Calculated properties

B3PW91 gives stannite Ag2CdGeSe4 (No. 121) a theoretical direct band gap of 1.119 eV.